First-principles data

| Crystal | Space group | Functional | Volume in a learned potential, at its own relaxed structure [Å³ per atom] | Formation energy in a learned potential, at its own relaxed structures [eV per atom] | Energy above rivals in a learned potential, at its own relaxed structures [meV per atom] |
|---|---|---|---|---|---|
| Zn5In2O8 | P2/m, #10 | the learned potential PET-MAD, at its own relaxed structure and not DFT's | 12.43 | -1.686 | 39 |